DFT results

r2SCAN meta-GGA predicts that Y3ScRh (C2/m) has an Y 4d PDOS at E_F (states/eV/Y atom) of 0.99, a Sc 3d PDOS at E_F (states/eV/Sc atom) of 1.11 and a Rh 4d PDOS at E_F (states/eV/Rh atom) of 0.12.
HSE06 hybrid DFT predicts that Y₂HgO₄ (C2/m) has a calculated band-gap energy of 3.72 eV.
r2SCAN meta-GGA predicts that Ti₂MnFeIr₂Al₂ (P-4m2) has an elastic shear modulus of 77.4 GPa, a modulus of elasticity of 200 GPa, a Poisson's coefficient ν of 0.30, a theoretical density of 9.61 g cm⁻³, a B of 163 GPa and a universal elastic anisotropy (A_U) of 2.5.
r2SCAN meta-GGA gives rhombohedral BiAlO3 (R3c) (at 300 K) a κ_ph ∥ a of 4.6 W/m·K, a lattice thermal conductivity along the b axis of 4.6 W/m·K and a lattice thermal conductivity along the c axis of 5.1 W/m·K.
r2SCAN+rVV10 predicts that SrNi(CN)₄·5H₂O (C2/m) has an elastic constant C46 of -1.0 GPa.
r2SCAN meta-GGA predicts that CoAl₂S₄ (Fd-3m) has a magnitude of C_Q(Al) of 0.537 MHz, an Al NQR frequency ν_NQR (highest line) of 0.160 MHz, a principal EFG component V_zz at the S site of 2.18 ×10²¹ V/m², a η of the EFG at S of 0.02, a magnitude of C_Q(S) of 3.65 MHz and a S NQR frequency ν_NQR (highest line) of 1.83 MHz.
r2SCAN with hybrid band edges predicts that an amorphous Zn₀.₆Si₀.₄O₁.₄ gate dielectric on 4H-SiC (remark: a learned potential made the glass; this method failed a lab check: barrier for electrons) has a ΔE_c (barrier for electrons) of 0.269 eV.
SevenNet-0 (machine-learned potential) gives LaSeO3F (P-1) a ΔH_f of -2.44 eV atom⁻¹.